DFT-r2SCAN gives Ca3AsBr3 (space group Pm-3m) a formation energy per atom of -2.05 eV/atom.